Hf2Ti4NiSb [Pm, #6], +0.8% biaxial strain parallel to (100); HSE12s; N(E) within ~0.2 eV of E_F 0.730 states/eV per atom; strain energy 1.679 meV atom⁻¹; mean in-plane stress (negative in compression) 1.829 GPa
Hf2Nb2C3 [C2/m], (001) surface, 10.7 Å film; DFT (r2SCAN); N(E) within ~0.2 eV of E_F 0.517 states/eV per atom
TiReS2Te2 [P3m1, #156]; rVV10; N(E) within ~0.2 eV of E_F 0.898 states/eV per atom; G_VRH 12.57 GPa; Hill Young's modulus E_H 34.33 GPa; elastic stiffness c11 90.48 GPa; elastic stiffness c12 65.29 GPa; elastic stiffness c13 14.83 GPa
Ce2AgAuSi2 [P3m1], -4.5% uniaxial strain along [1-100]; DFT-PBEsol (remark: doubtful: the average over energy may be far from the value at the Fermi level itself, and can even change the other way); N(E) within ~0.2 eV of E_F 2.753 states/eV per atom
Sc3S4 [I4/mmm, #139], -1.6% biaxial strain parallel to (100); BEEF-vdW; N(E) within ~0.2 eV of E_F 0.291 states/eV per atom; strain energy 7.033 meV atom⁻¹; mean in-plane stress (negative in compression) -3.572 GPa
La4PTe3 [Cmmm]; r²SCAN+SOC; N(E) within ~0.2 eV of E_F 0.478 states/eV per atom
AgCuBi [I4/mmm], +2.4% uniaxial strain along [100], other dimensions held; DFT (LDA); N(E) within ~0.2 eV of E_F 0.442 states/eV per atom; strain energy 4.139 meV atom⁻¹; longitudinal stress in uniaxial tension (+) or compression (−) 2.830 GPa
PtNi3SiGe [P-6m2, #187]; DFT-PBEsol; N(E) within ~0.2 eV of E_F 0.588 states/eV per atom